First-principles data

Within r²SCAN, Hf7ZrC3N5 (P3m1) is found to have an enthalpy of formation of -1.5 eV per atom. Sc2As (I4/mmm) was studied in r²SCAN, where its enthalpy of formation equals -1.1 eV per atom.